## Zr3RhPt2ZnIn2 (Amm2, no. 38)
r²SCAN results
elastic stiffness C11: 136 GPa
elastic stiffness C12: 131 GPa
elastic stiffness C13: 134 GPa
elastic stiffness C22: 220 GPa
elastic stiffness C23: 119 GPa
elastic stiffness C33: 226 GPa

## C7H6Cl4N2O2 (Cc, no. 9)
r²SCAN+rVV10 results
elastic stiffness C44: 2.5 GPa
elastic stiffness C55: 3.3 GPa
elastic stiffness C66: 7.9 GPa
elastic stiffness C15: 1.6 GPa
elastic stiffness C25: 0.9 GPa
elastic stiffness C35: 1.4 GPa

## Cu2CdSnSe2S2 (C2, no. 5)
r²SCAN results
elastic stiffness C44: 34.6 GPa
elastic stiffness C55: 20.8 GPa
elastic stiffness C66: 33.9 GPa
elastic stiffness C15: -8.7 GPa
elastic stiffness C25: -0.3 GPa
elastic stiffness C35: 7.9 GPa

## Sr2MoO5 (P1)
r²SCAN results
elastic stiffness C45: -1.3 GPa
elastic stiffness C46: 0.4 GPa
elastic stiffness C56: -0.1 GPa